Computed values

Formula & Space group & Theory & Remark & Result \\
\hline
BaTe & Pm-3m & r2SCAN+rVV10 & - & net moment per formula unit 0.00 μB \\
AuRhZr2 & P4/mmm & r²SCAN & - & magnetic moment 0.00 μB per formula unit \\
NaCdIn & P-6m2 & r²SCAN & - & total spin moment 0.00 μB/formula unit \\
CaHfLi2S4 & C2 & r2SCANh & - & magnetic moment per formula unit 0.00 μB \\
CdZn2Te3 & Imm2 & r²SCAN & - & magnetic moment 0.00 μB/formula unit \\
Al4Ge5Pt & Cmmm & r²SCAN & - & total magnetic moment per formula unit 0.00 μB \\
Ba2KS4Sb & Cm & r2SCAN+rVV10 & - & net moment 0.00 μB per formula unit \\
CrO3V & R32 & PBE0 & - & magnetic moment 0.00 μB/formula unit \\
Cr7Nb6 & R-3m & GGA-PBEsol & - & total magnetic moment 0.00 μB/formula unit \\
O8RuSr4Ti & Cmmm & r²SCAN & - & net moment per formula unit 0.00 μB \\
Mn4AsCl5 & P-1 & r2SCAN+U+rVV10 & - & total magnetic moment 0.00 μB per formula unit \\
Fe3Pd4Pt & I4/mmm & GGA-PBEsol & another spin order may be lower & magnetic moment 10.85 μB/formula unit \\
CoMnS3 & P2_1/m & r²SCAN & another spin order may be lower & total magnetic moment 2.65 μB/formula unit \\
FeMnSn & Cmcm & r²SCAN & - & net moment per formula unit 0.00 μB \\
OSi & P222_1 & r²SCAN & - & total spin moment 0.00 μB per formula unit \\
Ba2BiMgO6 & Fm-3m & r2SCAN+rVV10 & - & net magnetic moment per formula unit 1.0 μB \\
Pt2SnU & P6_3/mmc & GGA-PBEsol & other calculations of this phase find no net moment & net moment per formula unit 1.35 μB \\
BaTl3 & P6_3/mmc & r²SCAN & - & total spin moment per formula unit 0.00 μB \\
Co2Cs2K2O5 & P2_1/c & r²SCAN & - & total magnetic moment 0.00 μB per formula unit \\
Hf3Pd2 & I4/mmm & r²SCAN & - & net moment per formula unit 0.00 μB \\
BiCl6Cs2Tl & R-3 & r2SCAN+rVV10 & - & total magnetic moment 0.00 μB per formula unit \\
Pu2Pt2Ge & P4/mbm & r²SCAN & not the ground state & net magnetic moment per formula unit 10.13 μB \\
AgInTe2 & Pna21 & r2SCAN+rVV10 & - & magnetic moment 0.00 μB per formula unit \\
As2CoLaNi & I-4m2 & rMS-RPBEl & doubtful: it relaxed to a cell whose proportions differ from the given one's by over 8%; other calculations of this phase find no net moment & total spin moment 1.67 μB per formula unit \\